| Crystal | Symmetry | Case | Theory | 50% thermal conductivity accumulation frequency [cm⁻¹] | 90% thermal conductivity accumulation frequency [cm⁻¹] |
|---|---|---|---|---|---|
| La3CuO2S3 | Pnma, orthorhombic | calculated at 300 K | r2SCAN | 48 | 118 |
| KNdSiS4 | P2_1, monoclinic | calculated at 300 K | r2SCAN+rVV10 | 32 | 158 |